DFT results

Task: estimate the r2SCAN meta-GGA result for monoclinic AgBS2 (space group P21).
Answer: mean on-site interatomic force constant (IFC) for Ag 47 N/m, mean on-site interatomic force constant (IFC) for B 279 N/m and mean on-site interatomic force constant (IFC) for S 202 N/m

Q: What does r2SCAN meta-GGA give for the (101) surface of Be2GeSiP4 (space group I-4)?
A: The γ_surf is 1.22 J m⁻².

Task: estimate the r2SCAN with HSE06 band edges result for the Tl3Y/a-SiO2 interface (remark: a learned potential made the glass; doubtful).
Answer: hole injection barrier 5.494 eV

Task: estimate the r2SCAN meta-GGA result for monoclinic barium tellurite (space group P21).
Answer: ΔE_hull 21 meV/atom, energy of cohesion 4.64 eV/atom, mass density 4.43 g/cc and formation energy with SOC -2.066 eV/atom

Task: estimate the sX-LDA result for a sheet of Ge2Si10H3 (with Cl for the outermost H).
Answer: E_vac − E_VBM 6.15 eV

Task: estimate the r2SCAN meta-GGA result for La3CuSiS7 (space group P63).
Answer: electron density-of-states effective mass 1.6 m₀, effective density of states at the conduction band edge at 300 K 5.1e+19 cm^-3, energy of the next conduction band above the lowest one 0.47 eV, hole effective mass 3.6 m₀, hole density-of-states effective mass 4.5 m₀ and effective density of states in the valence band at 300 K 2.4e+20 cm^-3

Q: What does r2SCAN+rVV10 give for orthorhombic K2PtSe2 (space group Immm) (at 300 K)?
A: The size of cubic forces relative to harmonic forces in per cent for classical thermal motion is 21, the percentage of the inverse lifetime of heat-carrying phonons due to four-phonon collisions is 11 and the tunnelling contribution as a percentage of thermal conductivity is 3.

Task: estimate the r2SCAN meta-GGA result for orthorhombic AgGa3 (space group Pmm2).
Answer: 450 nm reflectance 83 %, 550 nm reflectance 83 %, 633 nm reflectance 80 % and 650 nm reflectance 80 %